Ba<sub>2</sub>SrMoO<sub>6</sub> [P2<sub>1</sub>/c] was studied in r2SCAN, where its formation energy per atom equals -2.87 eV/atom. Within a learned potential, on a structure that the potential relaxed and DFT didn't, KGdAg4 [F-43m] is found to have a mean atomic volume of the structure optimised with a machine-learned potential and not with DFT of 22.00 Å³/atom, a MLIP formation energy (MLIP-relaxed structure, no DFT relaxation) of 0.096 eV/atom and an energy relative to competing phases from a machine-learning potential, on a geometry optimized with the potential but not with DFT of 231 meV per atom.